Calculated properties

Crystal, Symmetry, Theory, Remark, Net moment [μB/formula unit]
Cs2ZrSe3, Cmcm, r2SCAN+rVV10, -, 0.00
WCo3Ni2, "P-62m, hexagonal", r²SCAN, the magnetic order is undecided, 5.09
Cs3PdClF4, "Cmcm, orthorhombic", r2SCAN+rVV10, -, 0.00
AlSb3O6, Cmc21, HSE06, -, 0.00
Mg5Zn3Ta4O18, P3, r2SCAN+rVV10, -, 0.00
Cd(OH)Cl, "P6_3mc, hexagonal", r2SCAN+rVV10, -, 0.00
Pb2HfO6, "Pbcn, orthorhombic", HSE06, -, 0.00
CrCo, "Pm-3m, cubic", PBEsol+SOC, doubtful; another spin order may be lower, 2.90
Na2HgGeO4, I-4, r²SCAN, -, 0.00
FePtNi2, Pmmm, PBE, another spin order may be lower, 4.44
Li5Zr6PtCu24, "P-4m2, tetragonal", PBEsol, -, 0.00
GaVO4, Fd-3m, r²SCAN, -, 0.00
NaCa3Mg8P7S, P3m1, HSE06, -, 0.00
BaSrAuAl, "R3m, rhombohedral", r2SCAN+rVV10, -, 0.6
NiV2O5, "C2/c, monoclinic", r2SCAN+U, the magnetic order is undecided, 4.0
WMo2Co, R-3m, PBEsol, another spin order may be lower, 0.84